{"formula": "orthorhombic ordered In0.8Ga0.2As", "sg": "#44", "case": "uniaxially strained by -2% along [100]", "xc": "PET-OMAD-S (machine-learned potential)", "lowest optical phonon frequency at Γ (imaginary shown as negative) [1/cm]": 42.97}
{"formula": "Ag4SiGeS6", "sg": "P1", "case": "+2% uniaxial strain along [100]", "xc": "PBEsol", "hole eff. mass (directional harmonic avg.) [m_e]": 0.404, "E_strain [meV/atom]": 1.325, "uniaxial normal stress (compression negative) [GPa]": 1.058}
{"formula": "rhombohedral Mg3TeO6", "sg": "#148", "case": "Li substituting for Mg", "xc": "r2SCAN with HSE06 band edges", "(0/-) acceptor level above the valence band [eV]": 1.73, "(0/-) acceptor level below the conduction band [eV]": 3.37}
{"formula": "La8RuCu2", "sg": "C2/m", "xc": "r2SCAN", "CIELAB lightness": 83, "a* value": -1, "colour coordinate b*": 4, "C*": 4}
{"formula": "orthorhombic Zn3PdSc2", "sg": "#69", "xc": "r2SCAN", "interband part of Im ε(ω) at a photon energy of 0.5 eV": 88, "interband part of Im ε(ω) at a photon energy of 0.75 eV": 58, "interband part of Im ε(ω) at a photon energy of 1 eV": 37, "interband part of Im ε(ω) at a photon energy of 1.25 eV": 23, "interband part of Im ε(ω) at a photon energy of 1.5 eV": 22, "interband part of Im ε(ω) at a photon energy of 2 eV": 11}
{"formula": "Si36.36N18.18O45.45 glass", "case": "Pt substituting for Si, arithmetic mean over sites", "xc": "HSE06", "remark": "this method failed its lab check in oxides; a learned potential made the glass; HSE06 spreads holes too much in silica; only 3 of 6 sites gave a value", "effective U for charge state 0 [eV]": 1.94}
{"formula": "Sr3Rh4Pb13", "sg": "Pm-3n", "xc": "r2SCAN", "mean Bader atomic volume of strontium [Å^3]": 19.9, "mean Bader atomic volume of rhodium [Å^3]": 22.1, "mean Bader atomic volume of lead [Å^3]": 29.3}
{"formula": "rhombohedral Pa3NaCs2S8", "sg": "#160", "xc": "r2SCAN+rVV10", "saturation magnetic polarisation J_s [T]": 0.048, "P(E_F) [%]": 100}
{"formula": "hexagonal CaS", "sg": "#194", "xc": "r2SCAN", "E_hull [meV/atom]": 96, "E_coh [eV atom⁻¹]": 4.88, "crystal density [g/cc]": 2.56, "lab value": "CaS (oldhamite, Fm-3m): density 2.59 g/cm³ (calculated from X-ray cell); CaS (rock salt, Fm-3m): cohesive energy 219.1 kcal/mol"}
{"formula": "monoclinic Y2CaTe4", "sg": "#10", "xc": "r2SCAN+rVV10", "square root of the a-axis mean-square displacement of Te at 298 K [angstrom]": 0.102, "b-axis RMS displacement of Te at 298 K [angstrom]": 0.101, "rms thermal displacement of Te atoms parallel to c at 298 K [angstrom]": 0.103}
{"formula": "W5Si3-type Cr5Si3", "case": "double counting: fixed, bands: pbesol, kelvin: 600", "xc": "PBEsol+DMFT at 600 K with a fixed double counting", "smaller of the magnetic-ion shares of the valence and conduction band edge states in DMFT, taken as 0 when no gap exists or a wide band sets it [%]": 0.00}
{"formula": "triclinic P2TeO7", "sg": "#2", "xc": "r2SCAN", "highest polar LO phonon frequency [1/cm]": 1288}